compound & symmetry & method & remark & magnetic moment [μB/formula unit] \\
\hline
tetragonal AlPdAg$_{2}$ & P4/nmm & r²SCAN & - & 0.00 \\
lautite (CuAsS) & - & r²SCAN+rVV10 & - & 0.00 \\
cubic CoRhMnSi & F-43m & r²SCAN & - & 5.00 \\
hexagonal MnV$_{3}$Ta$_{2}$ & P6$_{3}$/mmc & r²SCAN & - & 0.00 \\
MnAlSi & P4/nmm & r²SCAN & - & 1.89 \\
MgCoCrO4 & Imma & r²SCAN & - & 0.00 \\
tetragonal HfScF$_{7}$ & P4$_{2}$nm & r²SCAN & - & 0.00 \\
monoclinic V$_{2}$MgO$_{2}$F$_{6}$ & C2 & r²SCAN+U & - & 2.00 \\
tetragonal AlCo$_{8}$ & I4/mmm & r²SCAN & - & 13.73 \\
rhombohedral Co$_{3}$AsO$_{6}$ & R3 & r²SCAN+U & - & 0.00 \\
Ca3Ru2O7 & I4/mmm & r²SCAN & the magnetic order is undecided & 4.04 \\
Bi2Zn3Te6 & P31m & r²SCAN+D4 & - & 0.00 \\